Computed values

According to r2SCAN+D4, monoclinic (SCl2)(POCl3) (P2_1/m, No. 11) has a cell volume of 450.6 Å³ and a number of atoms in the cell of 16.
At the DFT (r2SCAN) level, trigonal SrMg2As2 (P-3m1, No. 164) shows a unit cell volume of 125.2 Å³ and a number of formula units Z of 1.
According to AM05, tetragonal V7Re (I4/mmm, No. 139) has a volume of the conventional unit cell (16 atoms) of 211.0 Å³.
According to SevenNet-0 (machine-learned potential), rhombohedral CaMgO2 (R-3m, No. 166) has a unit-cell volume (hexagonal axes, Z = 3) of 142.9 Å³ and a volume per atom of 11.91 Å³.
According to SevenNet-0 (machine-learned potential), tetragonal ZrGeO4 (P-4m2, No. 115) has a cell volume V of 66.61 Å³, a number of atoms in the cell of 6 and a volume per atom of 11.10 Å³.
At the hybrid DFT (HSE06) level, LiBGeO4 (I-4) shows a conventional cell volume (Z = 2) of 140.3 Å³ and a volume per atom of 10.02 Å³.
At the DFT-PBEsol level, tetragonal InSi2PO8 (I-4m2, No. 119) shows a unit cell volume of 232.5 Å³, a number of formula units Z of 2 and a volume per atom of 9.686 Å³.
At the DFT (r2SCAN) level, hexagonal LaPdGe (P6_3/mmc, No. 194) shows a volume of the conventional unit cell of 139.0 Å³ and a number of atoms in the cell of 6.
According to MS1, tetragonal Sc4FeZn3 (P4/mmm, No. 123) has a conventional cell volume (8 atoms) of 143.8 Å³ and a volume per atom of 17.97 Å³.
According to hybrid DFT (HSE06), beta-Ga2Se3 (Cc) has a volume of the unit cell of 509.8 Å³, a number of atoms in the cell of 20 and a volume per atom of 25.49 Å³.
At the DFT-PBEsol level, monoclinic TaCu5Au4 (C2/m, No. 12) shows a unit cell volume (Z = 2) of 288.4 Å³.
According to DFT (LDA), Cu2CdGeTe4 (I-42m) has a volume of the conventional unit cell (16 atoms) of 444.9 Å³ and a volume per atom of 27.81 Å³.
According to r2SCAN-L, tetragonal RhCu2Al3 (P4/mmm, No. 123) has a unit cell volume of 78.89 Å³ and a number of atoms in the cell of 6.
According to DFT-PBEsol, MnAl2PbO6 (R3) (remark: not the ground state) has a unit-cell volume (hexagonal axes, Z = 3) of 307.3 Å³ and a volume per atom of 10.24 Å³.
According to DFT-PBE, hexagonal LaPt5 (P6/mmm, No. 191) has a volume of the conventional unit cell (6 atoms) of 113.9 Å³.
According to DFT (r2SCAN), cubic TiBr4 has a cell volume (40 atoms) of 1515 Å³ and a volume per atom of 37.87 Å³.
According to r2SCAN+rVV10, monoclinic ScIn22MoSe30S6 (Cm, No. 8) has a volume of the unit cell of 2984 Å³ and a number of atoms in the cell of 120.
According to DFT-PBE, HfWSiO7 (P63mc) has a volume of the conventional unit cell of 396.4 Å³, a number of formula units Z of 2 and a volume per atom of 19.82 Å³.
At the DFT (r2SCAN) level, tetragonal Sc5Ni4Cd (P4/mmm, No. 123) shows a cell volume (10 atoms) of 168.2 Å³.
At the DFT (r2SCAN) level, hexagonal Zn2Pt3O8 (P6_3mc, No. 186) shows a conventional cell volume (26 atoms) of 294.1 Å³.
According to DFT-PBEsol, Pd5PtCu2 (I4/mmm) has a cell volume of 221.9 Å³ and a number of atoms in the cell of 16.
According to DFT (r2SCAN), tetragonal Co2B (I4/mcm, No. 140) (remark: doubtful) has a conventional cell volume of 103.1 Å³ and a number of formula units Z of 4.
At the DFT (r2SCAN) level, NiSc (Pm-3m) shows a conventional cell volume of 31.27 Å³ and a number of atoms in the cell of 2.
According to DFT (r2SCAN), tetragonal Co2Rh (I4/mmm, No. 139) has a unit cell volume (Z = 2) of 73.32 Å³ and a volume per atom of 12.22 Å³.
At the MS1 level, cubic MgTiRhIn (F-43m, No. 216) shows a cell volume V of 265.4 Å³ and a number of formula units Z of 4.
According to DFT (r2SCAN), monoclinic Zr2TiNi2Pd2As4 (Pm, No. 6) has a cell volume V of 184.9 Å³ and a number of formula units Z of 1.
According to MACE-MPA-0 (machine-learned potential), tetragonal CaMn2Ge2 (I4/mmm, No. 139) has a cell volume (10 atoms) of 175.1 Å³.
At the r2SCANh level, monoclinic PbV2O6 (C2/m, No. 12) shows a cell volume V (Z = 2) of 274.1 Å³.
According to DFT (LDA), monoclinic Cd3Ga3Bi3SeS2 (Cm, No. 8) has a unit cell volume of 668.5 Å³, a number of formula units Z of 2 and a volume per atom of 27.86 Å³.
At the DFT (LDA) level, orthorhombic Si7C (Pmm2, No. 25) shows a unit-cell volume (Z = 1) of 134.9 Å³.
According to Stillinger-Weber (force field), Cd2Zn4SeS5 (P1) has a volume of the unit cell (12 atoms) of 263.7 Å³.
According to DFT (r2SCAN), orthorhombic Ti2WC3 (Immm, No. 71) has a unit cell volume (Z = 2) of 121.4 Å³.